Computed values

a fit to the RPA's screening (on r2SCAN's bands) run on SrBiScHfO6 (Pc) finished: range-separation parameter μ = 1.40 Å⁻¹
r2SCAN run on Tl3AsO4 (P63), at 300 K finished: phonon thermal conductivity along the a axis = 0.48 W/m·K, phonon thermal conductivity along b = 0.48 W/m·K, lattice thermal conductivity κl in the c direction = 1.0 W/m·K
r2SCAN with HSE06 band edges run on rubidium bismuth chromium oxide (RbBiCr₄O₁₄) (#14), point defect V_Bi, chemical potentials set by the host's decomposition products finished: midgap formation energy = 3.43 eV
r2SCAN+rVV10 run on strontium tin bromide (Sr₃SnBr₈) (#21) finished: E_form = -1.95 eV per atom